Computed values

We ran r2SCAN+rVV10 with HSE06 band edges on a PtTeSe/PtSeTe heterobilayer and found that its conduction band offset ΔEc (positive if lower in PtSeTe) is -0.555 eV. We ran r2SCAN+rVV10 with HSE06 band edges on HfSe2 on PtTeSe and found that its conduction band offset ΔEc (positive if lower in PtTeSe) is -0.222 eV. We ran r2SCAN+rVV10 with HSE06 band edges on a PtSTe/WSe2 heterobilayer and found that its conduction band offset ΔEc (positive if lower in WSe2) is -0.240 eV. When CdI2 on PtSeS is calculated with r2SCAN+rVV10 with HSE06 band edges, the conduction band offset ΔEc (positive if lower in PtSeS) is 0.994 eV.